First-principles data

Crystal & Symmetry & Method & Result \\
\hline
AsPTe$_{3}$ & #12 & PET-MAD-S 1.6+D3(BJ) (machine-learned potential) & volume of the unit cell 537.7 Å³; number of atoms in the cell 20 \\
CaAgBi & #194 & r²SCAN & volume of the unit cell 164.0 Å³; number of formula units Z 2; volume per atom 27.33 Å³ \\
CoNiO$_{2}$ & #166 & PET-OMat-S (machine-learned potential) & volume of the unit cell (hexagonal axes, Z = 3) 115.8 Å³ \\
Ba$_{2}$PtSe & #166 & r²SCAN & volume of the unit cell (hexagonal axes) 416.6 Å³; number of atoms in the cell 12 \\
AlB2-type MnB$_{2}$ & - & r²SCAN & volume of the unit cell (3 atoms) 23.61 Å³ \\
WMo3Te8 & Pm & PBE+D3(BJ) & volume of the unit cell (12 atoms) 292.2 Å³ \\
NaAsS$_{2}$ & #14 & PBE+D3 & volume of the unit cell (16 atoms) 352.6 Å³ \\
Ca$_{7}$MgZr$_{8}$(BO$_{3}$)$_{16}$ & #148 & PBE0 & volume of the unit cell (hexagonal axes, Z = 3) 2683 Å³ \\
Pt$_{4}$AuZn & #65 & r²SCAN & volume of the unit cell (Z = 2) 183.7 Å³ \\
HfNb$_{2}$N & #129 & r2SCAN-L & volume of the unit cell (Z = 2) 120.8 Å³; volume per atom 15.10 Å³ \\
La$_{2}$ReOs$_{3}$ & #194 & r²SCAN & volume of the unit cell (Z = 2) 231.2 Å³ \\
tetragonal Pt$_{2}$Si & - & GGA-PBE & volume of the unit cell 94.80 Å³; number of formula units Z 2 \\
Sr$_{2}$(NO$_{3}$)(OH)$_{3}$ & #189 & HSE06 & volume of the unit cell 136.1 Å³; number of formula units Z 1; volume per atom 11.34 Å³ \\
BaSrSn & P4/nmm & MS0 & volume of the unit cell 257.1 Å³; number of atoms in the cell 6; volume per atom 42.84 Å³ \\
Yb(BH4)2 & P42/m & r²SCAN & volume of the unit cell 190.1 Å³; number of atoms in the cell 22 \\
AgAsO$_{2}$ & #5 & PET-OMat-S (machine-learned potential) & volume of the unit cell (Z = 4) 278.1 Å³; volume per atom 17.38 Å³ \\
Tc$_{3}$As$_{7}$ & #63 & r²SCAN & volume of the unit cell 679.6 Å³; number of atoms in the cell 40 \\
CaTcO3 & R-3c & r²SCAN & volume of the unit cell (hexagonal axes) 350.4 Å³; number of formula units Z 6 \\
Sr$_{3}$Ga$_{3}$Al$_{2}$ & #63 & r²SCAN & volume of the unit cell (Z = 4) 823.0 Å³ \\
Cs$_{2}$BaCl$_{4}$ & #122 & r2SCAN+rVV10 & volume of the unit cell (28 atoms) 938.6 Å³; volume per atom 33.52 Å³ \\
CuAu-ordered GaInP$_{2}$ & - & PET-OMAD-S (machine-learned potential) & volume of the unit cell (4 atoms) 90.69 Å³; volume per atom 22.67 Å³ \\
Th$_{4}$Pd$_{15}$Zn & #123 & r²SCAN & volume of the unit cell 353.2 Å³; number of formula units Z 1; volume per atom 17.66 Å³ \\
AgCoZnGa & #216 & MACE-MPA-0 (machine-learned potential) & volume of the unit cell 226.6 Å³; number of atoms in the cell 16 \\
Mg$_{4}$Sc$_{5}$Rh & #123 & PET-OMAD-S (machine-learned potential) & volume of the unit cell (10 atoms) 212.5 Å³; volume per atom 21.25 Å³ \\